CsNbCl3 (P63/mmc) was studied in PBEsol+DMFT, where its electronic heat capacity coefficient γ equals 8.875 mJ/(mol K²).
Within PBEsol+DMFT, Y3Co7Au2 (R-3m) is found to have an electronic heat capacity coefficient γ of 93.08 mJ/(mol K²).
Within PBEsol+DMFT, WMo (P42/mmc, #131) is found to have an electronic heat capacity coefficient γ of 1.982 mJ/(mol K²).
Within PBEsol+DMFT, LiScPdGe (P-43m, #215) is found to have an electronic heat capacity coefficient γ of 5.636 mJ/(mol K²).
Fe7SnAl4 (P-3m1, #164) was studied in PBEsol+DMFT, where its electronic heat capacity coefficient γ equals 125.2 mJ/(mol K²).
Within PBEsol+DMFT, Sc3Pd2Ag (P4/mmm, #123) is found to have an electronic heat capacity coefficient γ of 10.410 mJ/(mol K²).
Pd2InHf (P4/mmm, #123) (in the Pd2InAl lattice) was studied in PBEsol+DMFT, where its electronic heat capacity coefficient γ equals 6.096 mJ/(mol K²).
Within PBEsol+DMFT, Hf4TiMo (Amm2, #38) (under an applied pressure of 8 GPa) is found to have an electronic heat capacity coefficient γ of 18.204 mJ/(mol K²).